Simulation summary

With r2SCAN, we obtain for Na2CaV4O12 (space group P4/nbm) a ratio of bulk modulus to shear modulus of 1.64, a P-wave velocity V_P of 5.44 km/s, a S-wave velocity V_S of 3.15 km/s, a mean sound velocity v_m of 3.50 km/s, a characteristic Debye temperature Θ of 433 K and a κ_L,min of 1.1 W/m·K.
Calculations on Ga2AlP2As (space group Cm) with PBEsol yield a volume of 21.0 A^3/atom.
Calculations on YSc2In2N5 (space group R-3m) (-2.25% biaxial strain in the (0001) plane, other dimensions held) with r2SCAN yield a ΔE vs. the undeformed cell of 21.07 meV atom⁻¹ and a mean in-plane stress (negative in compression) of -12.10 GPa.
Calculations on Mg7SiN6 (space group Ibam) with r²SCAN shifted to the HSE06 gap yield a refractive index n (λ → ∞) of 2.13, a high-frequency dielectric constant of 4.54, a 589 nm refractive index of 2.21, a long-wavelength Δn of 0.028, an optical anisotropy Δn (589 nm) of 0.040 and an Abbe number (ν_d) of 17.
Calculations on ScPt3Ge (space group P4mm) with PBEsol yield a volume of 17.8 A^3/atom.
Calculations on Ti5VCrBi (space group Amm2) with PBEsol+DMFT at 600 K with a fixed double counting, paramagnetic yield a charge gap of the paramagnetic DMFT solution of 0.0 eV, a correlation-induced mass enhancement calculated with DMFT of 1.53, a γ_DMFT per f.u. of 52.3 mJ/(mol K²), an equal-time local moment from DMFT of 2.43 μB and a long-lived local magnetic moment (DMFT) of 1.22 μB.
With r2SCAN, we obtain for IrSbTe (space group P213) (at 300 K) a median free path ℓ of the phonons that carry heat of 75 nm, a median heat-carrier speed of 2.4 km/s and a median relaxation time τ of the heat carriers of 34 ps.
Calculations on BaAg2GaSe4 (space group I222) with r²SCAN+rVV10 yield a λ at the reflectance dip of 700 nm and a reflectance at the dip of 17 %.
Calculations on C32H36N2 (space group P-1) with r²SCAN+rVV10 yield a band-gap shift per unit pressure of -68.8 meV/GPa, a theoretical V(dE_g/dV) of 0.74 eV, a theoretical direct band gap deformation potential ∂E_g,dir/∂ln V of 0.02 eV and a B of 10.8 GPa.
With r2SCAN, we obtain for HfNb12O29 (space group I-4m2) (wavelength: 633, thickness: 10) a redness (a*) of 3, a CIE b* of -10, a chroma C* of 11, a flat-surface solar absorptance of 66 %, a visible light transmittance of a film 10 nm thick of 89 % and an energy width of the hyperbolic regime of 1.18 eV.
Calculations on AgAu2GeTe4 (space group I-42m) with r²SCAN+rVV10 yield a Ge 4p orbital occupancy per atom of 2.4, a Te 5s orbital occupancy per atom of 1.8, an occupied Te 5s band centre relative to E_F of -11.64 eV, a Te 5p orbital occupancy per atom of 4.4 and an occupied Te 5p band centre relative to E_F of -3.15 eV.
With r²SCAN+rVV10, we obtain for tetragonal Mo2N(001) covered by orthorhombic YF3(010) (remark: this method missed its lab check) a bulk static ε_zz of the film material (z along the film normal) of 8.93 and an ion-clamped dielectric constant of the film's bulk crystal perpendicular to the film plane of 2.59.
Calculations on BaAg2GeSe2S2 (space group C2) with r²SCAN and r²SCAN+rVV10 (remark: signs depend on the cell's orientation) yield a Pockels coefficient r22 of -0.56 pm/V and a Pockels coefficient r52 of -0.13 pm/V.
With r²SCAN+rVV10 with HSE06 band edges, we obtain for F incorporated on the S sublattice in Nb2PS10 (space group P2_12_12) (Wyckoff 4c, x = 0.19, y = 0.72, z = 0.07, in the chemical potential limit that most favors the defect) (remark: further charges may be stable) a defect formation energy of the +1 charge state for E_F at the valence band edge of 1.15 eV, a defect formation energy of the 0 charge state for E_F at the valence band edge of 1.92 eV and a defect formation energy of the -1 charge state for E_F at the valence band edge of 2.57 eV.
Calculations on Mn2Ti3GaS8 (space group R-3m) (on the lattice of Mn2Cr3GaS8) with r2SCAN (remark: doubtful) yield a Voigt–Reuss–Hill shear modulus of 24.84 GPa, a modulus of elasticity (Hill average) of 68.42 GPa, a c11 of 123.2 GPa, a c12 of 63.73 GPa, a c13 of 78.90 GPa and a c33 of 158.9 GPa.
Calculations on Ag3CuAu2Sn2 (space group Amm2) with PBEsol yield a minimum optical phonon frequency ω_min at the Γ point (imaginary modes negative) of 31.32 1/cm.